DFT results

Within HSE06+D3, orthorhombic SnSe (tin selenide) [Pnma] is found to have a net magnetic moment of 0.00 μB per formula unit.
trigonal TaTi5C4 [P3m1] was studied in DFT-PBEsol, where its net moment equals 0.35 μB/formula unit.
Within DFT-r2SCAN, monoclinic Cs3Ag(PO4)2 [C2/m] is found to have a magnetic moment of 0.00 μB/formula unit.
tetragonal ThAsPo [P4/nmm] was studied in r2SCAN+rVV10, where its total spin moment equals 0.00 μB/formula unit.